Computed values

* Cs2Te2 in Pbam, Sb on Te's site: hybrid DFT (HSE06) (+/0) thermodynamic transition level above the valence band edge 0.00 eV, (+/0) thermodynamic transition level below the conduction band edge 1.83 eV, (0/−) thermodynamic transition level above the valence band edge 0.87 eV, (0/−) thermodynamic transition level below the conduction band edge 0.96 eV
* Ba2SrO3 in Immm, Li on Sr's site: DD-RSH-CAM (+/0) thermodynamic transition level above the valence band edge 1.28 eV, (+/0) thermodynamic transition level below the conduction band edge 3.61 eV, (0/−) thermodynamic transition level above the valence band edge 1.51 eV, (0/−) thermodynamic transition level below the conduction band edge 3.39 eV
* HgMg2Te3 in Cc, no. 9, vacancy on the Hg sublattice (VHg): hybrid DFT (HSE06) (remark: further charges may be stable) (2+/0) thermodynamic transition level above the valence band edge 0.53 eV, (2+/0) thermodynamic transition level below the conduction band edge 1.54 eV, (0/2−) thermodynamic transition level above the valence band edge 0.76 eV, (0/2−) thermodynamic transition level below the conduction band edge 1.31 eV
* AsRuSe in P21, no. 4, Cl dopant on a Se site (ClSe), crystallographic site 2a located at 0.35, 0.88, 0.88: hybrid DFT (HSE06) (remark: further charges may be stable) (+/0) thermodynamic transition level above the valence band edge 1.15 eV, (+/0) thermodynamic transition level below the conduction band edge 0.54 eV
* In2SeTe3Zn in P1, no. 1, In-on-Zn antisite defect (InZn): r²SCAN+rVV10 with HSE06 band edges (+/0) thermodynamic transition level above the valence band edge 1.63 eV, (+/0) thermodynamic transition level below the conduction band edge 0.02 eV
* wurtzite OZn, pair made of a Cl dopant on an O site and a vacancy on the Zn sublattice (ClO–VZn): PBE0 (+/0) thermodynamic transition level above the valence band edge 0.78 eV, (0/−) thermodynamic transition level above the valence band edge 1.15 eV
* monoclinic O2Zr, Sm dopant on a Zr site (SmZr): r²SCAN with HSE06 band edges (remark: 4f levels left out) (0/−) thermodynamic transition level above the valence band edge 0.76 eV, (0/−) thermodynamic transition level below the conduction band edge 4.45 eV
* GaNi2SbTi2 in I-42d, no. 122, Te dopant on a Sb site (TeSb): hybrid DFT (HSE06) (remark: further charges may be stable) (+/0) thermodynamic transition level above the valence band edge 0.70 eV, (+/0) thermodynamic transition level below the conduction band edge 0.01 eV
* Bi4V2O11 in Cm, Ce on Bi's site, site 4b at 0 0.16 0: hybrid DFT (HSE06) (remark: The perfect crystal gains by a distortion that a defect or a carrier set off in another calculation, so it is probably unstable at 0 K, and these numbers are for the undistorted form) (+/0) thermodynamic transition level above the valence band edge 1.67 eV, (+/0) thermodynamic transition level below the conduction band edge 2.02 eV, (0/−) thermodynamic transition level above the valence band edge 2.87 eV, (0/−) thermodynamic transition level below the conduction band edge 0.82 eV
* Sn2O(CN2) in Pccn, interstitial O: r²SCAN with HSE06 band edges (remark: further charges may be stable) (0/2−) thermodynamic transition level above the valence band edge 0.74 eV, (0/2−) thermodynamic transition level below the conduction band edge 1.26 eV
* CaAl2O4 in P21/m, F on O's site, site 2e at 0.04 0.25 0.7: r²SCAN with HSE06 band edges (+/−) thermodynamic transition level above the valence band edge 5.62 eV, (+/−) thermodynamic transition level below the conduction band edge 1.26 eV
* CdK2O6Se2 in R-3m, no. 166, K-on-Cd antisite defect (KCd): DD-RSH-CAM (remark: further charges may be stable) (0/−) thermodynamic transition level above the valence band edge 1.73 eV, (0/−) thermodynamic transition level below the conduction band edge 5.82 eV
* Be2CdSe3 in Fdd2, no. 43, Cd-on-Se antisite defect (CdSe), 16b site (0.03, 0.42, 0.62): r²SCAN with HSE06 band edges (2+/+) thermodynamic transition level above the valence band edge 1.65 eV, (2+/+) thermodynamic transition level below the conduction band edge 1.69 eV, (+/0) thermodynamic transition level above the valence band edge 1.94 eV, (+/0) thermodynamic transition level below the conduction band edge 1.40 eV, (0/−) thermodynamic transition level above the valence band edge 2.64 eV, (0/−) thermodynamic transition level below the conduction band edge 0.71 eV
* I3Re in P21/m, no. 11, vacancy on the I sublattice (VI), 4f site at (0.15, 0.59, 0.98): r²SCAN+rVV10 with HSE06 band edges (remark: further charges may be stable) (+/0) thermodynamic transition level above the valence band edge 0.71 eV, (+/0) thermodynamic transition level below the conduction band edge 0.62 eV
* F3Y in P-3c1, no. 165, vacancy on the F sublattice (VF), Wyckoff position 12g (0.07, 0.37, 0.92): DD-RSH-CAM (remark: further charges may be stable) (+/0) thermodynamic transition level above the valence band edge 10.31 eV, (+/0) thermodynamic transition level below the conduction band edge 3.14 eV, (0/−) thermodynamic transition level above the valence band edge 10.34 eV, (0/−) thermodynamic transition level below the conduction band edge 3.10 eV
* β-Li3O4Ta, Ta self-interstitial (Ta_{i}): hybrid DFT (HSE06) (5+/3+) thermodynamic transition level above the valence band edge 3.69 eV, (5+/3+) thermodynamic transition level below the conduction band edge 2.52 eV, (3+/2+) thermodynamic transition level above the valence band edge 4.28 eV, (3+/2+) thermodynamic transition level below the conduction band edge 1.93 eV, (2+/+) thermodynamic transition level above the valence band edge 4.36 eV, (2+/+) thermodynamic transition level below the conduction band edge 1.86 eV
* Al3Ca3NbO14Si2 in P321, no. 150, Pr dopant on a Ca site (PrCa): r²SCAN with HSE06 band edges (remark: further charges may be stable; 4f levels left out) (+/0) thermodynamic transition level above the valence band edge 4.24 eV
* O2SrZn in Pnma, no. 62, vacancy on the O sublattice (VO), 4c site (0.05, 0.25, 0.74): r²SCAN with HSE06 band edges (remark: further charges may be stable) (2+/+) thermodynamic transition level above the valence band edge 2.22 eV, (2+/+) thermodynamic transition level below the conduction band edge 1.62 eV, (+/0) thermodynamic transition level above the valence band edge 2.43 eV, (+/0) thermodynamic transition level below the conduction band edge 1.41 eV
* CdMgP4Si2 in I-4, no. 82, C dopant on a P site (CP): r²SCAN with HSE06 band edges (remark: further charges may be stable) (0/−) thermodynamic transition level above the valence band edge 0.28 eV, (0/−) thermodynamic transition level below the conduction band edge 1.83 eV
* CaF2 in Fm-3m, Y on Ca's site: DFT (r2SCAN) (remark: the host may rearrange around Y_Ca(-1)) (+/−) thermodynamic transition level above the valence band edge 7.65 eV
* CaAs2O6 in P-31m, Mo on As's site: hybrid DFT (HSE06) (+/0) thermodynamic transition level above the valence band edge 2.80 eV, (+/0) thermodynamic transition level below the conduction band edge 2.91 eV, (0/−) thermodynamic transition level above the valence band edge 4.50 eV, (0/−) thermodynamic transition level below the conduction band edge 1.21 eV
* Ba3Bi2O16P4 in C2/c, no. 15, vacancy on the O sublattice (VO), crystallographic site 8f, atomic coordinates (0.07, 0.32, 0.4): DD-RSH-CAM (2+/0) thermodynamic transition level above the valence band edge 4.71 eV, (2+/0) thermodynamic transition level below the conduction band edge 2.69 eV
* MgS3Zn2 in Imm2, no. 44, interstitial H (H_{i}): hybrid DFT (HSE06) (+/−) thermodynamic transition level above the valence band edge 2.18 eV, (+/−) thermodynamic transition level below the conduction band edge 1.51 eV
* beta-N4Si3 in P63/m, no. 176, pair made of a C dopant on a N site and a Si-on-N antisite defect (CN–SiN): DFT (r2SCAN) (0/2−) thermodynamic transition level above the valence band edge 3.88 eV